Simulation summary

Co2AlB2 in C2/m; DFT-r2SCAN; net moment 0.00 μB/atom
orthorhombic ZnCu₂GeSe₂S₂ in Fmm2, electrons; HSE06 + SOC; Seebeck coefficient at 600 K (doping 1e+18 per cm³) -394 μV/K; Seebeck coefficient at 600 K (doping 1e+19 per cm³) -220 μV/K; Seebeck coefficient at 600 K (doping 1e+20 per cm³) -117 μV/K
rhombohedral Ga₃O₇P in R3m, holes; r2SCAN + SOC; Seebeck coefficient at 900 K (doping 1e+18 per cm³) 875 μV/K; Seebeck coefficient at 900 K (doping 1e+19 per cm³) 677 μV/K; Seebeck coefficient at 900 K (doping 1e+20 per cm³) 479 μV/K; Seebeck coefficient at 900 K (doping 1e+21 per cm³) 281 μV/K
monoclinic IrAg₃F₇ in Cm; PBEsol+U; highest polar longitudinal frequency 581 cm-1
cubic Zn₂AgBa in Fm3̄m, constrained to the BaMgZn₂ lattice; DFT (LDA); density of states within about 0.2 eV of the Fermi level 0.890 states/eV per atom; mean Fermi velocity 4.161 10⁵ m/s
monoclinic HfSrGeO₅ in C2/c; DFT-r2SCAN; mean phonon frequency (Sr) 131 cm-1; mean phonon frequency (Hf) 160 cm-1; mean phonon frequency (Ge) 304 cm-1; mean phonon frequency (O) 445 cm-1
orthorhombic CrIn₂S₄ in Imma; DFT-r2SCAN; elastic constant (C11) 113 GPa; elastic constant (C12) 39.6 GPa; elastic constant (C13) 59.0 GPa; elastic constant (C22) 125 GPa; elastic constant (C23) 70.4 GPa; elastic constant (C33) 87.7 GPa
trigonal UIn₂O₆(101̄0) surface in P321; DFT-r2SCAN; surface ionization energy 6.98 eV